DFT results

hexagonal germanium dioxide was studied in rigid-ion Morse (force field), where its cell volume (Z = 3) equals 149.6 Å³. Within LAK, zincite (zinc oxide) is found to have a cell volume of 49.33 Å³ and a number of atoms in the cell of 4. Sn<sub>2</sub>ScRbO<sub>6</sub> (space group C2/m) was studied in DFT-r2SCAN, where its cell volume equals 606.0 Å³ and its number of atoms in the cell equals 40. Within DFT-HSE06, antimony telluride (Sb<sub>2</sub>Te<sub>3</sub>) (space group P2<sub>1</sub>/m) is found to have a cell volume (Z = 2) of 354.9 Å³. PdMgCeSi<sub>2</sub> (space group I-4m2) was studied in DFT-r2SCAN, where its cell volume (10 atoms) equals 187.3 Å³ and its volume per atom equals 18.73 Å³. Ag3VO4 (space group C2/c) was studied in PET-MAD-S 1.6 (machine-learned potential), where its cell volume equals 463.6 Å³ and its number of formula units Z equals 4. Within DFT-r2SCAN, Ru<sub>2</sub>NiHf<sub>3</sub> (space group P4/mmm) is found to have a cell volume of 99.30 Å³ and a number of atoms in the cell of 6. monoclinic MnN5Y4 (space group #12) was studied in DFT-r2SCAN, where its cell volume equals 538.8 Å³ and its number of atoms in the cell equals 40. Nb<sub>2</sub>CN (space group P3m1) was studied in DFT-PBE, where its cell volume equals 54.86 Å³ and its number of formula units Z equals 1. Sr<sub>3</sub>O<sub>5</sub>C (space group I4/mcm) was studied in DFT-r2SCAN, where its cell volume equals 465.8 Å³ and its number of atoms in the cell equals 36. Within MACE-MPA-0 (machine-learned potential), IrRu<sub>4</sub>Sc<sub>6</sub> (space group Imm2) is found to have a cell volume of 394.7 Å³ and a number of formula units Z of 2. SnZnNa<sub>2</sub>O<sub>4</sub> (space group P2/m) was studied in DFT-r2SCAN, where its cell volume (Z = 1) equals 91.28 Å³ and its volume per atom equals 11.41 Å³. Within PET-OMAD-S+D3(BJ) (machine-learned potential), CsRbPdBr5Cl (space group Imm2) is found to have a cell volume of 510.6 Å³ and a number of formula units Z of 2. RhCo (space group R-3m) was studied in DFT-PBEsol, where its cell volume (hexagonal axes, 6 atoms) equals 72.84 Å³. Within DFT-PBEsol, ZnMgO<sub>2</sub> (space group Cm) is found to have a cell volume of 284.6 Å³ and a number of formula units Z of 6. SrCaFeBiO6 (space group F-43m) was studied in MACE-MPA-0 (machine-learned potential), where its cell volume (Z = 4) equals 546.9 Å³ and its volume per atom equals 13.67 Å³. NaSn<sub>2</sub>As<sub>3</sub>O<sub>12</sub> (space group R-3c) was studied in r2SCAN+rVV10, where its cell volume (hexagonal axes, Z = 6) equals 1587 Å³. Within r2SCAN+rVV10, KBiSe2 (space group R-3m) is found to have a cell volume (hexagonal axes) of 359.5 Å³ and a number of formula units Z of 3. Within DFT-PBEsol, In<sub>2</sub>RhMg<sub>5</sub> (space group Amm2) is found to have a cell volume of 306.0 Å³ and a number of atoms in the cell of 16. TiWTa<sub>4</sub>C<sub>6</sub> (space group C2/m) was studied in DFT-r2SCAN, where its cell volume equals 260.7 Å³ and its number of atoms in the cell equals 24. BeZnHgTe3 (space group Cc) was studied in DFT-HSE06, where its cell volume equals 679.0 Å³ and its number of formula units Z equals 4. InScS<sub>2</sub> (space group P6<sub>3</sub>/mmc) was studied in vdW-DF-cx, where its cell volume equals 173.8 Å³, its number of formula units Z equals 2 and its volume per atom equals 21.73 Å³. MnRuIrSn (space group F-43m) was studied in DFT-r2SCAN, where its cell volume equals 244.0 Å³, its number of formula units Z equals 4 and its volume per atom equals 15.25 Å³. Within DFT (LDA), InZn (space group P6<sub>3</sub>/mmc) is found to have a cell volume of 79.45 Å³ and a number of formula units Z of 2. Within DFT-r2SCAN, TiTaWIr (space group F-43m) is found to have a cell volume (Z = 4) of 252.5 Å³ and a volume per atom of 15.78 Å³. Within DFT-PBEsol, InPS3 (space group Immm) is found to have a cell volume (20 atoms) of 452.2 Å³. Within PET-MAD-S 1.6 (machine-learned potential), SrMgAgAuZn (space group C2) is found to have a cell volume (10 atoms) of 225.4 Å³. HfZn<sub>2</sub>O<sub>4</sub> (space group Fd-3m) was studied in r2SCAN+rVV10, where its cell volume equals 643.5 Å³, its number of formula units Z equals 8 and its volume per atom equals 11.49 Å³. Within PET-OMat-S+D3(BJ) (machine-learned potential), CuIn5S4Se4 (space group Cmm2) is found to have a cell volume of 722.4 Å³ and a number of atoms in the cell of 28. Within DFT-r2SCAN, LaAgTi2O6 (space group R32) is found to have a cell volume (hexagonal axes) of 351.3 Å³, a number of formula units Z of 3 and a volume per atom of 11.71 Å³. niobium arsenide (NbAs) (space group P6<sub>3</sub>/mmc) was studied in TPSS, where its cell volume equals 70.44 Å³ and its number of atoms in the cell equals 4. TaAu (space group P4/mmm) was studied in r2SCAN+rVV10, where its cell volume (2 atoms) equals 34.22 Å³.